Calculated properties

Q: What does r²SCAN+rVV10 give for Rb2NpPu2Se6 (C2/m)?
A: The conduction-band effective mass is 6.40 m₀.

Q: What does r²SCAN+rVV10 give for Cs2AgAlCl6 (P-3m1)?
A: The conduction-band effective mass is 0.43 m₀.

Task: estimate the DFT (r2SCAN) result for Ba3MgIrO6 (R-3c).
Answer: conduction-band effective mass 5.40 m₀

Q: What does r²SCAN+U give for Ca5VO6 (C2/m)?
A: The conduction-band effective mass is 0.85 m₀.

Task: estimate the DFT (PBEsol) result for LaTl5S4 (C2/m).
Answer: conduction-band effective mass 0.32 m₀

Task: estimate the DFT (r2SCAN) result for FeAsS (P21/c).
Answer: conduction-band effective mass 3.00 m₀

Q: What does DFT (PBEsol) give for MgPbSSe (R3m)?
A: The conduction-band effective mass is 0.27 m₀.

Task: estimate the vdW-DF3-opt2 result for HgPb2Br4 (C2/m).
Answer: conduction-band effective mass 0.21 m₀